PON (C2/m) by r2SCAN+rVV10 => volume of the conventional unit cell 527.0 Å³, number of atoms in the cell 36
TiCo intermetallic (#221) by DFT (PBEsol) (remark: doubtful) => volume of the conventional unit cell 25.15 Å³, number of atoms in the cell 2, volume per atom 12.58 Å³
PdAuIn<sub>2</sub> intermetallic (#164) by DFT (r2SCAN) => volume of the conventional unit cell (Z = 1) 85.16 Å³
Rh<sub>4</sub>Ga<sub>3</sub>Sn intermetallic (#123) by DFT (PBEsol) => volume of the conventional unit cell 114.1 Å³, number of formula units Z 1, volume per atom 14.26 Å³
Sr<sub>2</sub>YLaIr intermetallic (#123) by HISS => volume of the conventional unit cell 195.9 Å³, number of atoms in the cell 5
ZrW2O8 (P213) by DFT (PBEsol) => volume of the conventional unit cell 778.8 Å³, number of formula units Z 4, volume per atom 17.70 Å³
NbMoIr<sub>6</sub> intermetallic (#187) by DFT (r2SCAN) => volume of the conventional unit cell 117.3 Å³, number of formula units Z 1, volume per atom 14.66 Å³
Fe3Ga2Si4 (Cmcm) by SevenNet-0 (machine-learned potential) => volume of the conventional unit cell (Z = 4) 449.7 Å³
titanium silver bromide TiAgBr<sub>6</sub> (#2) by DFT (r2SCAN) => volume of the conventional unit cell 251.0 Å³, number of atoms in the cell 8, volume per atom 31.37 Å³
Ir<sub>7</sub>Hg intermetallic (#225) by vdW-DF-cx => volume of the conventional unit cell (32 atoms) 469.0 Å³
InAsF<sub>6</sub> (#148) by SevenNet-l3i5 (machine-learned potential) => volume of the conventional unit cell (hexagonal axes) 393.0 Å³, number of atoms in the cell 24
calcium zinc oxide CaZnO<sub>2</sub> (#156) by rigid-ion Morse (force field) (remark: doubtful: it relaxed to a cell whose proportions differ from the given one's by over 8%) => volume of the conventional unit cell (4 atoms) 59.88 Å³, volume per atom 14.97 Å³
TaSnSe2 (P-6m2) by PET-MAD-S 1.6 (machine-learned potential) => volume of the conventional unit cell (4 atoms) 95.22 Å³, volume per atom 23.81 Å³
nickel aluminum fluoride NiAlF<sub>6</sub> (#148) by optB88-vdW (remark: doubtful) => volume of the conventional unit cell (hexagonal axes, 24 atoms) 249.6 Å³
calcium lanthanum vanadium oxide CaLa<sub>2</sub>VO<sub>6</sub> (#148) by DFT (PBEsol) => volume of the conventional unit cell (hexagonal axes, 30 atoms) 390.6 Å³, volume per atom 13.02 Å³
SrGd<sub>2</sub>Si<sub>2</sub>Se<sub>8</sub> (#9) by PBE+U => volume of the conventional unit cell (Z = 4) 1419 Å³